When CuIn3La3Pt2(10-10) surface in P-62m, No. 189 (6.7 Å slab) is calculated with HSE06 (remark: doubtful: it includes the strain energy of another functional's geometry), the surface formation energy is 1.15 J m-2.
When AlTe3Y in P2_1/m, No. 11 is calculated with LDA, the volume per atom is 33.3 A^3/atom.
We ran rVV10 on a sheet of Zr2TaS6 in C2/m (2 layers) and found that its cleavage energy E_cl is 0.43 J m-2.
We ran r2SCAN+rVV10 on Br6KNaNp in P-31c, No. 163 and found that its Np spin moment magnitude (with SOC) is 2.82 Bohr magnetons and its net μ_spin (SOC) is 2.88 μB per formula unit.